Computed values

When CaZnTi4O8 (space group Amm2) is calculated with PBEsol+DMFT, the γ_el is 24.33 mJ/(mol K²).
When Ni5InGa2 (space group I4/mmm) is calculated with DFT-r2SCAN, the energy above the convex hull is 80 meV per atom, the E_coh per atom is 4.14 eV/atom, the total DOS at the Fermi energy is 0.56 per eV per atom, the Sommerfeld constant without mass enhancement is 10.56 mJ/(mol K²) and the theoretical density is 9.27 g/cm^3.